DFT results

We ran PBEsol on a slab cut parallel to the (010) plane of Rh2Ti (thickness of about 12 Å, with substitution of the outermost Ti by Mn) and found that its work function φ is 4.92 eV.
When the (110) surface of full-Heusler PbPd2Sc (PbPd2Sc termination above PbPd2Sc) is calculated with r²SCAN, the work function φ is 4.04 eV.
We ran r²SCAN on the (10-11) surface of Ni3Sn4 in R-3m (ending in Sn over Sn and Ni) and found that its work function φ is 4.47 eV.
When the (210) surface of CoMoP in Pnma (P termination above Mo) is calculated with r²SCAN, the work function φ is 4.61 eV.
We ran r²SCAN on the (11-20) surface of BaCu4Ge2 in R-3m and found that its work function φ is 3.43 eV.
We ran r²SCAN on the (10-11) surface of CuSi64 in R-3m (8 Si termination above 8 Si, 8 Si, 8 Si and Cu) and found that its work function φ is 4.68 eV.
When the (101) surface of Cu2GaLa2 in P4/mbm (5.2 Å thick layer) is calculated with r²SCAN, the work function φ is 2.52 eV.
When the (001) surface of AgCu4 in C2/m (4.1 Å thick layer) is calculated with rev-vdW-DF2, the work function φ is 4.61 eV.
When a 2D sheet of INU in P4/nmm (2 monolayers) is calculated with rVV10 (remark: doubtful), the work function φ is 4.47 eV.
We ran OFR2 on a slab cut parallel to the (10-11) plane of O2Zr3 (around 12 Å in thickness) and found that its work function φ is 2.90 eV.
When the (110) surface of Li4O6 in Cc (LiO termination above O, O and Li) is calculated with r²SCAN, the work function φ is 5.10 eV.
When the (101) surface of O7RuSr3Ti in I4mm (O termination above Sr, O and TiO) is calculated with r²SCAN, the work function φ is 3.73 eV.
We ran PBEsol on a slab cut parallel to the (101) plane of CrW2 (approx. thickness: 12 Å, orientation: {310} (parent cubic basis), substitution: Mo for outermost W) and found that its work function φ is 3.67 eV.
When the (101) surface of PdPrSn in Pnma is calculated with r²SCAN, the work function φ is 2.98 eV.
When the (131) surface of AgCu4La in Cmmm is calculated with r²SCAN, the work function φ is 3.55 eV.
We ran r²SCAN on the (10-1) surface of Sn5Te6 in C2/m and found that its work function φ is 4.73 eV.
When the (11-20) surface of mu-phase Fe6Ta7 is calculated with r²SCAN, the work function φ is 4.30 eV.
When the (101) surface of AsGe5Te4 in I4/mmm (a half-occupied layer of Ge termination above Te, Ge, Te, Ge and Te) is calculated with r2SCAN+rVV10, the work function φ is 4.57 eV.
When the (010) surface of O8TiV3 in Cm (O8TiV3 termination above O8TiV3) is calculated with r²SCAN, the work function φ is 4.88 eV.
When the (100) surface of GePdY2 in P2_1/m (10.8 Å thick layer) is calculated with r²SCAN, the work function φ is 3.04 eV.
When the (121) surface of Sr2F5 in Ibam is calculated with r²SCAN, the work function φ is 8.34 eV.
When the (010) surface of N2TiZr2 in C2/m is calculated with r²SCAN, the work function φ is 3.37 eV.
When the (110) surface of Co2MnTa in Fm-3m (4.2 Å thick layer) is calculated with r²SCAN, the work function φ is 4.57 eV.
When the (111) surface of Pd2ZrIn in Fm-3m is calculated with r²SCAN, the work function φ is 4.55 eV.
We ran r²SCAN on the (0001) surface of GdNiP in P6_3/mmc (Gd termination above NiP) and found that its work function φ is 3.43 eV.
When the (01-12) surface of Mo2O3 in R-3c is calculated with r²SCAN, the work function φ is 3.94 eV.
When the (110) surface of B2 AlPd (AlPd termination above AlPd) is calculated with r²SCAN, the work function φ is 4.84 eV.
When the (010) surface of AlCe2Ru2 in Cmce (9.9 Å thick layer) is calculated with PBEsol, the work function φ is 2.56 eV.
We ran r²SCAN on the (112) surface of eta-Mn3N2 in I4/mmm and found that its work function φ is 3.85 eV.
We ran r²SCAN on the (102) surface of Ca2P2Pd5 in P4/mmm and found that its work function φ is 3.84 eV.
We ran r²SCAN on the (100) surface of Al16Rh7Ti6 in Fm-3m and found that its work function φ is 4.15 eV.
We ran BLYP on the (10-11) surface of hcp Al (15.3 Å thick layer) and found that its work function φ is 3.49 eV. Measurements on Al (phase not stated) find a work function of 4.41 eV (one particular crystal face).